Computed values

r2SCAN gives Pt8Ta [I4/mmm, #139] (uniaxially strained by +1.6% along [100]) a density of states within about 0.2 eV of the Fermi level of 0.820 states/eV per atom, an energy relative to the unstrained cell of 2.436 meV/atom and a uniaxial stress, positive in tension of 3.111 GPa.